Calculated properties

Crystal	Symmetry	Case	Theory	Result
Cu4ZnSn	F-43m, cubic	substitutional Ga on the Sn site, on 1 of 4 sublattice sites	r²SCAN	average DOS within approximately ±0.4 eV of the Fermi level 0.310 states/eV per atom
Mg6ZnGa	Fmmm, orthorhombic	substitutional Sn on the Mg site (next to 2 Ga, 8 Mg and 2 Zn), on 1 of 24 sublattice sites	SG4	average DOS within approximately ±0.4 eV of the Fermi level 0.392 states/eV per atom
CsCl-type RuAl	-	substitutional Bi on the Al site, on 1 of 16 sublattice sites	r²SCAN	average DOS within approximately ±0.4 eV of the Fermi level 0.693 states/eV per atom
IrNi3Co6Al2	P3m1, trigonal	in the IrNi3Ag6Al2 lattice	r²SCAN	average DOS within approximately ±0.4 eV of the Fermi level 0.917 states/eV per atom; spin polarization around the Fermi energy -58.55 %; largest atomic spin magnetic moment 2.143 μ_B
La2O	P4/mmm, tetragonal	substitutional P on the O site, on 1 of 8 sublattice sites	PBEsol	average DOS within approximately ±0.4 eV of the Fermi level 0.884 states/eV per atom
Yb2CdS4	I41/amd, tetragonal	substitutional Ag on the Cd site, on 1 of 4 sublattice sites	PBEsol	average DOS within approximately ±0.4 eV of the Fermi level 3.244 states/eV per atom
Zr6FeAs2	P-62m, hexagonal	substitutional P on the As site, on 1 of 6 sublattice sites	HSE06	average DOS within approximately ±0.4 eV of the Fermi level 0.677 states/eV per atom
HfZr2TiN4	Pmm2, orthorhombic	-	r2SCAN+SOC	average DOS within approximately ±0.4 eV of the Fermi level 0.354 states/eV per atom
BaIrIn2	R3m, rhombohedral	-	HSE06	average DOS within approximately ±0.4 eV of the Fermi level 0.451 states/eV per atom
Ba2SrGa	P4/mmm	La substituting for Ba, 1 in 16	PBEsol	average DOS within approximately ±0.4 eV of the Fermi level 1.067 states/eV per atom
Hf4IrZn3	Pmmm, orthorhombic	-	r²SCAN	average DOS within approximately ±0.4 eV of the Fermi level 0.499 states/eV per atom
Ti6ZnBi	Pm-3, cubic	-	AM05	average DOS within approximately ±0.4 eV of the Fermi level 1.426 states/eV per atom
Mg3YCu8	P1, triclinic	-	PBEsol	average DOS within approximately ±0.4 eV of the Fermi level 0.457 states/eV per atom
La2Cu2S5	P42/m, tetragonal	-	PBEsol+U+SOC	average DOS within approximately ±0.4 eV of the Fermi level 0.322 states/eV per atom
NbMo3Se6Te2	P3m1, trigonal	-	HSE06	average DOS within approximately ±0.4 eV of the Fermi level 0.212 states/eV per atom
Ti3Nb2Al2C3	R-3m, rhombohedral	-	WC	average DOS within approximately ±0.4 eV of the Fermi level 0.361 states/eV per atom